Calculated properties

Crystal	Symmetry	Method	Result
lithium zinc nitride	P-43m	PET-MAD-S 1.6 (machine-learned potential)	unit cell volume 120.2 Å³; number of atoms in the cell 12
Sn4PbSe5	I4/mmm	PET-OMAD-S (machine-learned potential)	unit cell volume (20 atoms) 534.4 Å³; volume per atom 26.72 Å³
CaYbMg4Bi4	C2/m	PBEsol	unit cell volume 581.8 Å³; number of formula units Z 2
Ir4Ta4NaBa3	I4mm	PBEsol	unit cell volume (Z = 2) 611.4 Å³; volume per atom 25.47 Å³
Sc2Nb2SnGe	Imma	TM	unit-cell volume (24 atoms) 479.4 Å³; volume per atom 19.98 Å³
SnSi5C6	C2	r²SCAN	unit cell volume 267.3 Å³; number of atoms in the cell 24; volume per atom 11.14 Å³
AlCuCo	P3m1	PBEsol	volume of the unit cell (3 atoms) 36.06 Å³; volume per atom 12.02 Å³
Ga2Ni2YMg	P-3m1	r²SCAN	unit cell volume (6 atoms) 99.30 Å³
Ga3AlP2Sb2	C2	PBEsol	unit cell volume 384.3 Å³; number of atoms in the cell 16; volume per atom 24.02 Å³
TiNb3C2	Cm	PET-OMat-S (machine-learned potential)	volume of the conventional unit cell (Z = 2) 168.3 Å³
TiNi4Rh	F-43m	r²SCAN	volume of the unit cell (24 atoms) 284.4 Å³
Cu2ThSrGe2N2	P4mm	r²SCAN	unit cell volume 130.0 Å³; number of atoms in the cell 8; volume per atom 16.25 Å³